- C6H5Cl2NO (space group P21/c): r2SCAN+rVV10 2p-projected electron count per C site in the occupied bands 2.5, VBM-referenced center of mass of the occupied C 2p partial DOS -5.56 eV, 1s-projected electron count per H site in the occupied bands 0.6, VBM-referenced center of mass of the occupied H 1s partial DOS -6.45 eV, 2p-projected electron count per O site in the occupied bands 4.5, VBM-referenced center of mass of the occupied O 2p partial DOS -4.44 eV
- Sc3RuIn (space group Fmmm): r2SCAN meta-GGA 3d-projected electron count per Sc site in the occupied bands 1.8, occupied Sc 3d band centre relative to E_F -1.78 eV, 4d-projected electron count per Ru site in the occupied bands 7.6, occupied Ru 4d band centre relative to E_F -2.32 eV, 5s-projected electron count per In site in the occupied bands 1.2, occupied In 5s band centre relative to E_F -5.98 eV
- ScFe4In (space group F-43m): r2SCAN meta-GGA 3d-projected electron count per Sc site in the occupied bands 2.0, occupied Sc 3d band centre relative to E_F -1.96 eV, 3d-projected electron count per Fe site in the occupied bands 6.7, occupied Fe 3d band centre relative to E_F -2.50 eV, 5s-projected electron count per In site in the occupied bands 1.3, occupied In 5s band centre relative to E_F -6.56 eV
- Ag2CoAlF7 (space group P-1): r2SCAN+U 4d-projected electron count per Ag site in the occupied bands 10, VBM-referenced center of mass of the occupied Ag 4d partial DOS -1.06 eV, 3d-projected electron count per Co site in the occupied bands 7.1, VBM-referenced center of mass of the occupied Co 3d partial DOS -2.19 eV, 3p-projected electron count per Al site in the occupied bands 0.5, VBM-referenced center of mass of the occupied Al 3p partial DOS -5.68 eV
- AgAl (space group P4/nmm): r2SCAN meta-GGA 4d-projected electron count per Ag site in the occupied bands 9.7, occupied Ag 4d band centre relative to E_F -6.05 eV, 3p-projected electron count per Al site in the occupied bands 2.4, occupied Al 3p band centre relative to E_F -4.29 eV
- Hf5ZnSn3 (space group P63/mcm): r2SCAN meta-GGA 5d-projected electron count per Hf site in the occupied bands 3.3, occupied Hf 5d band centre relative to E_F -1.87 eV, 3d-projected electron count per Zn site in the occupied bands 9.9, occupied Zn 3d band centre relative to E_F -7.38 eV, 5s-projected electron count per Sn site in the occupied bands 1.3, occupied Sn 5s band centre relative to E_F -8.04 eV
- COSCl2 (space group P21/c): r2SCAN+rVV10 3p-projected electron count per Cl site in the occupied bands 5.0, VBM-referenced center of mass of the occupied Cl 3p partial DOS -2.77 eV
- V13W3 (space group Amm2): r2SCAN meta-GGA 3d-projected electron count per V site in the occupied bands 4.0, occupied V 3d band centre relative to E_F -1.35 eV, 5d-projected electron count per W site in the occupied bands 5.1, occupied W 5d band centre relative to E_F -2.32 eV
- C6H4Br2ClN (space group P21/c): r2SCAN+rVV10 2p-projected electron count per C site in the occupied bands 2.6, VBM-referenced center of mass of the occupied C 2p partial DOS -5.55 eV, 1s-projected electron count per H site in the occupied bands 0.6, VBM-referenced center of mass of the occupied H 1s partial DOS -7.07 eV, 2p-projected electron count per N site in the occupied bands 4.1, VBM-referenced center of mass of the occupied N 2p partial DOS -5.86 eV
- Na2PbCeSe4 (space group P2/m): r2SCAN+rVV10 6s-projected electron count per Pb site in the occupied bands 1.9, VBM-referenced center of mass of the occupied Pb 6s partial DOS -6.72 eV, 6p-projected electron count per Pb site in the occupied bands 1.6, 5d-projected electron count per Ce site in the occupied bands 2.1, 4f-projected electron count per Ce site in the occupied bands 1.0, VBM-referenced center of mass of the occupied Ce 4f partial DOS -1.13 eV
- BaCd(SeO3)2 (space group Pnma): r2SCAN meta-GGA 5p-projected electron count per Ba site in the occupied bands 6.0, VBM-referenced center of mass of the occupied Ba 5p partial DOS -10.36 eV, 4d-projected electron count per Cd site in the occupied bands 9.9, VBM-referenced center of mass of the occupied Cd 4d partial DOS -6.63 eV, 4p-projected electron count per Se site in the occupied bands 2.2, VBM-referenced center of mass of the occupied Se 4p partial DOS -4.77 eV
- C12H14AgN7O3 (space group C2/c): r2SCAN+rVV10 4d-projected electron count per Ag site in the occupied bands 9.8, VBM-referenced center of mass of the occupied Ag 4d partial DOS -2.26 eV, 2p-projected electron count per C site in the occupied bands 2.6, VBM-referenced center of mass of the occupied C 2p partial DOS -5.96 eV, 2p-projected electron count per O site in the occupied bands 4.5, VBM-referenced center of mass of the occupied O 2p partial DOS -3.64 eV
- Ba3Si4 (space group Immm): r2SCAN meta-GGA 5p-projected electron count per Ba site in the occupied bands 6.0, occupied Ba 5p band centre relative to E_F -14.04 eV, 3p-projected electron count per Si site in the occupied bands 3.4, occupied Si 3p band centre relative to E_F -3.07 eV
- Zr6RhSb2 (space group P-62m): r2SCAN meta-GGA 4d-projected electron count per Zr site in the occupied bands 3.1, occupied Zr 4d band centre relative to E_F -1.74 eV, 4d-projected electron count per Rh site in the occupied bands 8.2, occupied Rh 4d band centre relative to E_F -3.22 eV, 5s-projected electron count per Sb site in the occupied bands 1.5, occupied Sb 5s band centre relative to E_F -10.21 eV
- Cs2TlZn2F7 (space group I4/mmm): r2SCAN meta-GGA 5p-projected electron count per Cs site in the occupied bands 5.9, VBM-referenced center of mass of the occupied Cs 5p partial DOS -6.25 eV, 6s-projected electron count per Tl site in the occupied bands 1.9, VBM-referenced center of mass of the occupied Tl 6s partial DOS -1.68 eV, 6p-projected electron count per Tl site in the occupied bands 0.5, VBM-referenced center of mass of the occupied Tl 6p partial DOS -3.23 eV
- PdBr3 (space group C2/c): r2SCAN+rVV10 4d-projected electron count per Pd site in the occupied bands 8.7, VBM-referenced center of mass of the occupied Pd 4d partial DOS -3.05 eV, 4p-projected electron count per Br site in the occupied bands 5.2, VBM-referenced center of mass of the occupied Br 4p partial DOS -2.34 eV
- Ag2BeSnSe4 (space group I-4): r2SCAN+rVV10 4d-projected electron count per Ag site in the occupied bands 9.8, VBM-referenced center of mass of the occupied Ag 4d partial DOS -3.23 eV, 5s-projected electron count per Sn site in the occupied bands 1.3, VBM-referenced center of mass of the occupied Sn 5s partial DOS -8.15 eV, 5p-projected electron count per Sn site in the occupied bands 2.0, 4p-projected electron count per Se site in the occupied bands 4.6
- Cu2C2N3H2Br2 (space group C2/c): r2SCAN meta-GGA 3d-projected electron count per Cu site in the occupied bands 9.6, VBM-referenced center of mass of the occupied Cu 3d partial DOS -1.69 eV, 2p-projected electron count per C site in the occupied bands 2.5, VBM-referenced center of mass of the occupied C 2p partial DOS -6.52 eV, 2p-projected electron count per N site in the occupied bands 3.6, VBM-referenced center of mass of the occupied N 2p partial DOS -5.96 eV
- Ca2IrInC (space group P4/mmm): r2SCAN meta-GGA 2p-projected electron count per C site in the occupied bands 3.6, occupied C 2p band centre relative to E_F -3.60 eV
- C4H8MoNO3S2 (space group P21): r2SCAN+rVV10 2p-projected electron count per C site in the occupied bands 2.6, VBM-referenced center of mass of the occupied C 2p partial DOS -5.77 eV, 2p-projected electron count per O site in the occupied bands 4.4, VBM-referenced center of mass of the occupied O 2p partial DOS -4.09 eV, 3p-projected electron count per S site in the occupied bands 4.4, VBM-referenced center of mass of the occupied S 3p partial DOS -1.77 eV
- La3ZnAlS7 (space group P63): r2SCAN meta-GGA 3p-projected electron count per S site in the occupied bands 4.8, VBM-referenced center of mass of the occupied S 3p partial DOS -1.83 eV
- C5H7BrO2 (space group P212121): r2SCAN+rVV10 4p-projected electron count per Br site in the occupied bands 5.1, VBM-referenced center of mass of the occupied Br 4p partial DOS -1.81 eV
- Tb3Ru2Ge3 (space group Cmcm): r2SCAN meta-GGA 5d-projected electron count per Tb site in the occupied bands 2.1, occupied Tb 5d band centre relative to E_F -2.23 eV, 4d-projected electron count per Ru site in the occupied bands 7.4, occupied Ru 4d band centre relative to E_F -2.16 eV, 4s-projected electron count per Ge site in the occupied bands 1.3, occupied Ge 4s band centre relative to E_F -8.87 eV
- BaSi6ON8 (space group Imm2): r2SCAN meta-GGA 5p-projected electron count per Ba site in the occupied bands 6.0, VBM-referenced center of mass of the occupied Ba 5p partial DOS -11.66 eV, 3p-projected electron count per Si site in the occupied bands 1.1, VBM-referenced center of mass of the occupied Si 3p partial DOS -5.09 eV, 2p-projected electron count per O site in the occupied bands 5.2, VBM-referenced center of mass of the occupied O 2p partial DOS -4.73 eV
- LaIn (space group Pmma): r2SCAN meta-GGA 5p-projected electron count per In site in the occupied bands 2.0, occupied In 5p band centre relative to E_F -1.58 eV
- PaNi2H6 (space group P6/mmm): r2SCAN meta-GGA 6d-projected electron count per Pa site in the occupied bands 2.8, occupied Pa 6d band centre relative to E_F -4.54 eV, 5f-projected electron count per Pa site in the occupied bands 1.9, occupied Pa 5f band centre relative to E_F -1.15 eV, 3d-projected electron count per Ni site in the occupied bands 8.8, occupied Ni 3d band centre relative to E_F -2.61 eV
- LaScSn6 (space group P4/mmm): r2SCAN meta-GGA 5s-projected electron count per Sn site in the occupied bands 1.5, occupied Sn 5s band centre relative to E_F -7.11 eV, 5p-projected electron count per Sn site in the occupied bands 2.5, occupied Sn 5p band centre relative to E_F -3.20 eV
- Ba2SiS4 (space group P21/m): r2SCAN+rVV10 5p-projected electron count per Ba site in the occupied bands 6.0, VBM-referenced center of mass of the occupied Ba 5p partial DOS -11.82 eV, 3p-projected electron count per Si site in the occupied bands 2.3, 3p-projected electron count per S site in the occupied bands 5.0, VBM-referenced center of mass of the occupied S 3p partial DOS -1.66 eV
- Ca3Rh2Ge7 (space group Cmmm): r2SCAN meta-GGA 4d-projected electron count per Rh site in the occupied bands 8.5, occupied Rh 4d band centre relative to E_F -3.08 eV, 4s-projected electron count per Ge site in the occupied bands 1.6, occupied Ge 4s band centre relative to E_F -8.50 eV, 4p-projected electron count per Ge site in the occupied bands 2.9, occupied Ge 4p band centre relative to E_F -3.07 eV
- C21H23NO5S (space group P1): r2SCAN+rVV10 2p-projected electron count per C site in the occupied bands 2.8, VBM-referenced center of mass of the occupied C 2p partial DOS -4.30 eV, 1s-projected electron count per H site in the occupied bands 0.7, VBM-referenced center of mass of the occupied H 1s partial DOS -5.04 eV, 2p-projected electron count per O site in the occupied bands 4.5, VBM-referenced center of mass of the occupied O 2p partial DOS -3.50 eV
- AgNiO(AsO4) (space group P-1): r2SCAN+U 4d-projected electron count per Ag site in the occupied bands 9.3, VBM-referenced center of mass of the occupied Ag 4d partial DOS -3.29 eV, 3d-projected electron count per Ni site in the occupied bands 8.0, VBM-referenced center of mass of the occupied Ni 3d partial DOS -3.42 eV, 4s-projected electron count per As site in the occupied bands 0.5, VBM-referenced center of mass of the occupied As 4s partial DOS -9.42 eV
- Na2RuNbO6 (space group P21/c): r2SCAN meta-GGA 4d-projected electron count per Ru site in the occupied bands 5.5, occupied Ru 4d band centre relative to E_F -4.56 eV, 4d-projected electron count per Nb site in the occupied bands 2.6, occupied Nb 4d band centre relative to E_F -4.51 eV, 2p-projected electron count per O site in the occupied bands 4.9, occupied O 2p band centre relative to E_F -3.23 eV